Computed values

In₄WO₅ (indium tungsten oxide) (P2₁/c) was studied in r2SCAN+rVV10, where its volume of the conventional unit cell (Z = 8) equals 1278 Å³.

NiAs-type AlAs (P63/mmc) was studied in r2SCAN+D3(BJ), where its volume of the conventional unit cell (4 atoms) equals 71.00 Å³.

Within r2SCAN, Rh₂GaP (rhodium gallium phosphide) (P2₁/c) is found to have a volume of the conventional unit cell (16 atoms) of 231.4 Å³.

Within MACE-MPA-0 (machine-learned potential), SrV₂MoO₈ (strontium vanadium molybdenum oxide) (C2/m) is found to have a volume of the conventional unit cell (24 atoms) of 379.9 Å³.

BaThSbS (R3m) was studied in r2SCAN+rVV10, where its volume of the conventional unit cell (hexagonal axes, Z = 3) equals 382.4 Å³.

Within HSE06, BiSbIn₂O₆ (R3) is found to have a volume of the conventional unit cell (hexagonal axes, Z = 3) of 458.0 Å³ and a volume per atom of 15.27 Å³.

YAl₃N₄ (yttrium aluminum nitride) (Cmmm) was studied in PW91, where its volume of the conventional unit cell equals 163.9 Å³, its number of atoms in the cell equals 16 and its volume per atom equals 10.24 Å³.

CaFeO2 (C2/m) was studied in PET-OMat-S (machine-learned potential), where its volume of the conventional unit cell (8 atoms) equals 102.4 Å³.

Within LDA, AgZnSn (P63mc) is found to have a volume of the conventional unit cell (6 atoms) of 130.2 Å³.

Within BLYP+D3, GaAl₂Sb₂As (I4̄m2) is found to have a volume of the conventional unit cell (12 atoms) of 341.2 Å³ and a volume per atom of 28.44 Å³.

Within r2SCAN+rVV10, LiIn2AsSe2 (I-4m2) is found to have a volume of the conventional unit cell (12 atoms) of 318.5 Å³ and a volume per atom of 26.54 Å³.

PbMgS₂ (lead magnesium sulfide) (R3m) was studied in PBE, where its volume of the conventional unit cell (hexagonal axes) equals 686.9 Å³, its number of formula units Z equals 6 and its volume per atom equals 28.62 Å³.

intermetallic Rh₄Ni (R3̄m) was studied in PET-OMat-S (machine-learned potential), where its volume of the conventional unit cell (hexagonal axes, 15 atoms) equals 202.4 Å³.

Ce₃AmZr₄O₁₄ (cerium americium zirconium oxide) (R3̄m) was studied in r2SCAN+U, where its volume of the conventional unit cell (hexagonal axes) equals 926.6 Å³, its number of atoms in the cell equals 66 and its volume per atom equals 14.04 Å³.

Pt2Si (P-62m) was studied in PBEsol, where its volume of the conventional unit cell (Z = 3) equals 129.3 Å³.

ZrSi₃C₄ (P3m1) was studied in SevenNet-0 (machine-learned potential), where its volume of the conventional unit cell equals 94.52 Å³ and its number of atoms in the cell equals 8.

Na₂Ag₂PuSe₄ (sodium silver plutonium selenide) (C2/m) was studied in r2SCAN, where its volume of the conventional unit cell equals 437.0 Å³ and its number of formula units Z equals 2.

AgPd₃S₄ (silver palladium sulfide) (P4₂/m) was studied in r2SCAN, where its volume of the conventional unit cell (Z = 2) equals 292.8 Å³.

Within r2SCANh, PbCu₁₆In₈B₇HSe₃₁ (P1) is found to have a volume of the conventional unit cell (Z = 1) of 1327 Å³.

Os2AlSi (Fm-3m) was studied in r2SCAN, where its volume of the conventional unit cell (16 atoms) equals 206.7 Å³.

WMoC (tungsten molybdenum carbide) (I4̄m2) was studied in PBE, where its volume of the conventional unit cell (Z = 4) equals 149.4 Å³ and its volume per atom equals 12.45 Å³.

rock-salt yttrium monophosphide was studied in vdW-DF3-opt1, where its volume of the conventional unit cell (Z = 4) equals 177.5 Å³.

PbTaSe₂ (lead tantalum selenide) (P6̄m2) was studied in r2SCAN+rVV10, where its volume of the conventional unit cell (Z = 1) equals 96.32 Å³ and its volume per atom equals 24.08 Å³.

Within PBEsol, ordered In₀.₂₅Ga₀.₂₅Al₀.₅P (R3m) is found to have a volume of the conventional unit cell (hexagonal axes, 24 atoms) of 516.9 Å³ and a volume per atom of 21.54 Å³.